Calculated properties

compound & space group & theory & result \\
\hline
Li$_3$Al$_2$ & R$\bar{3}$m & PET-OMAD-S (machine-learned potential) & unit cell volume (hexagonal axes, Z = 3) 239.0 Å³; volume per atom 15.93 Å³ \\
TiRh$_2$In & Fm$\bar{3}$m & PET-OMAD-S (machine-learned potential) & unit cell volume (16 atoms) 244.0 Å³; volume per atom 15.25 Å³ \\
ordered ZnSe$_{0.5}$Te$_{0.5}$ & R3m & Stillinger-Weber (force field) & unit cell volume (hexagonal axes, 12 atoms) 307.7 Å³ \\
HfSiO$_4$ & I4$_1$md & MACE-MPA-0+D3(BJ) (machine-learned potential) & unit cell volume (Z = 4) 243.1 Å³ \\
NaLiBe$_2$P$_2$ & P$\bar{3}$m1 & GGA-PBEsol & unit cell volume 90.80 Å³; number of formula units Z 1 \\
LiHfPtTl & F-43m & WC & unit cell volume 274.1 Å³; number of atoms in the cell 16 \\
MgTi$_2$O$_2$ & R$\bar{3}$m & r²SCAN & unit cell volume (hexagonal axes, 15 atoms) 164.8 Å³; volume per atom 10.99 Å³ \\
La$_2$AgAuSi$_2$ & C2/m & r²SCAN & unit cell volume (24 atoms) 564.5 Å³ \\
RbBi$_3$O$_4$F$_2$ & Amm2 & r²SCAN & unit cell volume (20 atoms) 371.6 Å³; volume per atom 18.58 Å³ \\
Li$_3$Hg & Pm$\bar{3}$m & vdW-DF-cx & unit cell volume (4 atoms) 70.72 Å³ \\
cubic perovskite TlMgF$_3$ & - & r2SCAN+rVV10 & unit cell volume (Z = 1) 66.85 Å³; volume per atom 13.37 Å³ \\
Sn$_2$SiGeO$_8$ & P1 & GGA-PBEsol & unit cell volume 200.5 Å³; number of formula units Z 1 \\